Simulation summary

Cu3NiY4 (space group Pmm2, no. 25)
functional: r2SCAN
lightness (L*): 80
a* value: -2
CIE b*: 9
chroma in the CIE L*a*b* colour space: 9

brannerite-type ZnV2O6 (space group C2/m), interstitial H, in the growth that favours it most
functional: r²SCAN with HSE06 band edges
E_f(q = +1, E_F = E_VBM): -2.03 eV
E_f(q = 0, E_F = E_VBM): 0.40 eV

GaIr2RhSc4 (space group R-3m, no. 166)
functional: r2SCAN
volume: 17.1 Å3/atom

Ga2RhMg6 (space group P-62m, no. 189)
functional: r2SCAN
mean Bader atomic volume of magnesium: 7.3 Å3
mean Bader atomic volume of rhodium: 45.5 Å3
mean Bader atomic volume of gallium: 39.8 Å3

Al4P3Sb (space group Amm2, no. 38)
functional: PET-OMat-S+D3(BJ) (machine-learned potential)
volume: 22.2 Å3/atom

FeBiSr2O6 (space group P21/c, no. 14)
functional: r²SCAN+U
absolute local spin moment on Fe including SOC: 3.95 μ_B

Ti3AlNaO8 (space group Cm, no. 8)
functional: r2SCAN
volume: 10.7 Å3/atom

Ti2CSb (space group P63/mmc, no. 194)
functional: CHGNet 0.3.0 (machine-learned potential)
remark: without LO-TO splitting
top zone-centre optical mode: 504 cm-1